Simulation summary

compound, symmetry, case, theory, me* [mₑ]
monoclinic neptunium tetrafluoride, C2/c, -, r2SCAN meta-GGA, 25.00
trigonal ordered Ga0.5Al0.5Sb, P3m1, -, r2SCAN meta-GGA, 0.10
Al2O3, P21/c, -, r2SCAN meta-GGA, 0.41
triclinic CsInBr3, P-1, -, r2SCAN+rVV10, 1.30
monoclinic LaY2Sc3O9, Cm, using the LaY2Lu3O9 cell parameters, mBJ, 1.99
orthorhombic ordered Mg0.5Cd0.25Zn0.25Te0.25Se0.75, Pmm2, -, PBEsol+U, 0.14
Cd3HgS4, Pmm2, -, DFT-LDA, 0.06
triclinic As4O2Se3S, P1, -, r2SCAN+D4, 0.20